Task: estimate the r²SCAN result for In4S3 in Pnnm (temperature: 300).
Answer: mean κ_lat at room temperature with no phonon–isotope scattering (r2SCAN phonon BTE) 0.69 W/mK, relative weight of four-phonon processes in the scattering of heat-conducting phonons at room temperature (r2SCAN Boltzmann transport) 19.3 % and phonon mean free path at which the normalized cumulative κ_L reaches 0.5 (BTE with r2SCAN, T = 300 K) 8.2 nm